Task: estimate the r²SCAN with HSE06 band edges result for the point defect Sn_Si in β-Si₃N₄.
Answer: (0/2-) defect level above the top of the valence band 4.25 eV and (0/2-) defect level below the bottom of the conduction band 1.52 eV

Task: estimate the HSE06 result for In on Si's site next to interstitial O in diamond cubic Si (Fd-3m).
Answer: (1+/0) defect level above the top of the valence band 0.11 eV, (1+/0) defect level below the bottom of the conduction band 1.03 eV, (0/1-) defect level above the top of the valence band 0.35 eV and (0/1-) defect level below the bottom of the conduction band 0.80 eV

Q: What does PBE0 give for the Al_B–C_B complex in h-BN (P6₃/mmc, no. 194)?
A: The (1+/0) defect level above the top of the valence band is 4.26 eV and the (0/1-) defect level above the top of the valence band is 5.15 eV.

Q: What does r²SCAN+rVV10 with HSE06 band edges give for the point defect V_Te in Zn₂TeSe (I4̄2d, no. 122)?
A: The (2+/0) defect level above the top of the valence band is 1.00 eV, the (2+/0) defect level below the bottom of the conduction band is 1.28 eV, the (0/2-) defect level above the top of the valence band is 1.69 eV and the (0/2-) defect level below the bottom of the conduction band is 0.59 eV.